| Crystal | Symmetry | Theory | Color coordinate L* | CIELAB a* | Yellowness (b*) | C*_ab |
|---|---|---|---|---|---|---|
| Na4P3 | Cmcm | r²SCAN | 49 | 3 | -13 | 13 |
| Al2CaPd2 | I4/mmm, #139 | r²SCAN | 93 | -4 | 14 | 14 |
| GaNb14W | P4/mmm, #123 | r²SCAN | 82 | 4 | 5 | 6 |
| As | Im-3m, #229 | r²SCAN | 94 | -1 | 1 | 1 |
| Ni4PtY | F-43m, #216 | r²SCAN | 82 | 0.00 | 0.00 | 0.00 |
| Nb6RuZn | I4/mmm | r²SCAN | 84 | -4 | 4 | 6 |
| HfSiV | Pnma, #62 | r²SCAN | 76 | 1 | 3 | 4 |
| CaY2Au3In3 | Amm2 | r²SCAN | 80 | 3 | 7 | 7 |